Co2NiCu5 [R-3m] (double counting: fixed, bands: pbesol, kelvin: 600) was studied in PBEsol+DMFT at 600 K with a fixed double counting, where its electronic heat capacity coefficient by DMFT equals 80.0 mJ/(mol K²).